First-principles data

Q: What does r2SCAN + spin-orbit coupling give for K6MnTe4 [P63mc]?
A: The magnetic anisotropy constant K is 0.020 MJ/m³ and the magnetocrystalline anisotropy energy is 0.053 meV per magnetic atom.

Q: What does r2SCAN + spin-orbit coupling give for holes in Ga5O7(OH) [P63mc]?
A: The thermopower S with 1e+18 carriers/cm³ at 600 K is 806 μV/K, the thermopower S with 1e+19 carriers/cm³ at 600 K is 608 μV/K, the thermopower S with 1e+20 carriers/cm³ at 600 K is 410 μV/K and the thermopower S with 1e+21 carriers/cm³ at 600 K is 215 μV/K.

Q: What does r2SCAN give for MnNi2Cu [P4/mmm]?
A: The L* (CIELAB colour) is 83, the a* (CIELAB colour) is 1, the b* coordinate in CIELAB colour space is 3 and the CIE 1976 a,b chroma is 3.

Q: What does r2SCAN give for Bi2MoO6 [Pbca]?
A: The average electron effective mass is 0.40 m0.

Task: estimate the r2SCAN result for La3RhIr2Sn3 [P-62m].
Answer: ratio of absorption cross-section to particle volume for a small sphere suspended in water at wavelengths of 400 to 700 nm 13 μm²/μm³ and ratio of absorption cross-section to particle volume for a small sphere suspended in water at wavelengths of 700 to 1350 nm 5.0 μm²/μm³

Task: estimate the r2SCAN result for the Mössbauer signal from 197Au nuclei in MgAuGe [F-43m].
Answer: Au Mössbauer ΔE_Q 0.00 mm/s

Q: What does r2SCAN+rVV10 give for HfN(100)/single-layer SnS (remark: the sheet didn't stay whole)?
A: The ideal work of separation (unrelaxed) is 2.07 J m-2, the vertical distance between the monolayer and the surface is 2.95 angstrom, the WF of the contact is 2.29 eV and the E_vac(with sheet) − E_vac(without sheet) is 1.61 eV.

Task: estimate the r2SCAN result for Sc2W4Ge3C3 [C2/c].
Answer: mean atomic volume 14.0 Å³ per atom